Computed values

formula, symmetry, method, remark, result
Pb₂CdS₂Se, "P3m1, No. 156", PET-OMAD-S (machine-learned potential), -, cell volume V 146.8 Å³; number of atoms in the cell 6; volume per atom 24.47 Å³
Nb₅Pd₂, "I4/mmm, No. 139", DFT (PBEsol), -, unit-cell volume 234.1 Å³; number of formula units Z 2; volume per atom 16.72 Å³
In₂AlN₃, "P3̄m1, No. 164", DFT (PBEsol), -, cell volume V (Z = 1) 66.59 Å³
Ac₄N₂Se₂O, "Cm, No. 8", r2SCAN meta-GGA, -, unit cell volume (18 atoms) 520.6 Å³
Tl₂Cd₂Te₃, "I4̄m2, No. 119", r2SCAN meta-GGA, -, conventional cell volume 490.8 Å³; number of formula units Z 2
Y₂Fe₃Co₅B₂, "P6/mmm, No. 191", DFT (PBE), -, unit-cell volume 301.9 Å³; number of atoms in the cell 24; volume per atom 12.58 Å³
Ta5Nb7, Cmmm, r2SCAN meta-GGA, -, unit cell volume (24 atoms) 432.5 Å³; volume per atom 18.02 Å³
trigonal tellurium, -, PBE+D3(BJ), -, unit cell volume 96.11 Å³; number of atoms in the cell 3
InGa2As3, P3m1, r2SCAN meta-GGA, -, conventional cell volume 147.9 Å³; number of atoms in the cell 6
Ta₂Nb₂Ir, "Fmmm, No. 69", r2SCAN meta-GGA, -, unit cell volume (20 atoms) 343.4 Å³
Mg₂Hg₂SeTe₃, "P4̄m2, No. 115", DFT (PBEsol), -, volume of the conventional unit cell 259.6 Å³; number of formula units Z 1
YGa, "Cmcm, No. 63", r2SCAN meta-GGA, -, cell volume 191.1 Å³; number of formula units Z 4; volume per atom 23.89 Å³
cesium silicofluoride, "Fm3̄m, No. 225", DFT (PBEsol), -, unit cell volume 687.6 Å³; number of formula units Z 4
Pb₄GeSn₃, "P4̄3m, No. 215", BLYP, -, unit-cell volume 336.6 Å³; number of formula units Z 1; volume per atom 42.07 Å³
AgAuTeSe₃, "P2₁/m, No. 11", r2SCAN+rVV10, -, unit cell volume (Z = 2) 299.3 Å³; volume per atom 24.94 Å³
Li₅V₄O₈, "F4̄3m, No. 216", DFT (PBE), not the ground state, volume of the conventional unit cell 599.2 Å³; number of formula units Z 4
Ga₂AlPAs₂, "Imm2, No. 44", PBE+D4, -, unit-cell volume (Z = 2) 264.1 Å³; volume per atom 22.01 Å³
RuZn₂Ga, "P2₁/m, No. 11", r2SCAN meta-GGA, -, unit cell volume 110.5 Å³; number of atoms in the cell 8
V₅W₂, "R3̄m, No. 166", DFT (PBEsol), -, "unit-cell volume (hexagonal axes, Z = 3) 287.6 Å³; volume per atom 13.70 Å³"
Na₂CuCl₃, "P3̄m1, No. 164", DFT (PBEsol), -, unit-cell volume (Z = 1) 116.8 Å³; volume per atom 19.46 Å³
AlNbO4, Cmcm, r2SCAN meta-GGA, -, cell volume (Z = 4) 281.7 Å³; volume per atom 11.74 Å³
ordered PbZr₀.₅Ti₀.₅O₃, "P4mm, No. 99", r2SCAN meta-GGA, -, unit-cell volume (10 atoms) 136.9 Å³; volume per atom 13.69 Å³
Mg₂Cu₅Zn₅, "Pmmm, No. 47", r2SCAN meta-GGA, -, unit cell volume (Z = 1) 174.2 Å³
silicon(IV) selenide, "I4/mcm, No. 140", HSE06+D3, -, volume of the conventional unit cell 394.0 Å³; number of atoms in the cell 12
scheelite strontium tungsten oxide, "I4₁/a, No. 88", r2SCAN meta-GGA, -, volume of the conventional unit cell (Z = 4) 352.1 Å³
Ba₂ZrSnO₆, "Fm3̄m, No. 225", MACE-MPA-0 (machine-learned potential), -, unit cell volume 600.0 Å³; number of formula units Z 4
Na6S2Se, I4/mmm, r2SCAN meta-GGA, -, cell volume V 431.7 Å³; number of formula units Z 2
TiAg4, I4/m, r2SCAN meta-GGA, -, conventional cell volume (10 atoms) 170.0 Å³
Sc₆CoTe₂, "P6̄2m, No. 189", DFT (PBEsol), -, unit cell volume (Z = 1) 187.4 Å³
GaAlS₂Se, "Cm, No. 8", MACE-MPA-0 (machine-learned potential), -, unit-cell volume (10 atoms) 238.0 Å³; volume per atom 23.80 Å³
Pd2Ni2SiGe3, Pm, DFT (PBEsol), -, unit-cell volume 113.3 Å³; number of formula units Z 1
TmMg₇, "I4/mmm, No. 139", r2SCAN meta-GGA, -, cell volume 377.4 Å³; number of atoms in the cell 16